| Crystal | Space group | Method | Result |
|---|---|---|---|
| Bi2 Rh1 Y6 | P6̄2m | r2SCAN+rVV10 | rhodium site moment 0.16 Bohr magnetons; bismuth site moment -0.03 Bohr magnetons |
| Li2La8Si6O24(O2) | P-6 | derived from HSE06, and from the study of self-trapping (r2SCAN, with the carrier's self-interaction removed) | calculated band gap Eg less the depth of the STH state 2.09 eV |